Computed values

## (10$\bar{1}$1)-oriented In$_2$BaP$_2$ surface (P6$_3$/mmc), outermost layer half a plane of BaIn$_2$, subsurface In
r²SCAN+rVV10 results
vertical relaxation of surface indium (negative towards the centre of the slab): -0.70 Å
vertical relaxation of surface barium (negative towards the centre of the slab): 0.06 Å

## La3Sn7 (Cmmm), (151) surface, ending in LaSn over 2 Sn, LaSn and 2 Sn
r2SCAN results
vertical relaxation of surface tin (negative towards the centre of the slab): -0.34 Å
vertical relaxation of surface lanthanum (negative towards the centre of the slab): -0.21 Å